How well do first-principles methods describe ilmenite-type ZnTiO3 (R-3)?

### Entropy at 300 K
| source | value | notes |
|---|---|---|
| PBEsol | 93.05 J/(K mol ZnTiO3) | calculated |
| PET-OMAD-S (machine-learned potential) | 95.4 J/(K mol ZnTiO3) | calculated |
| lab | 95 J/(mol K) | standard entropy, 298 K |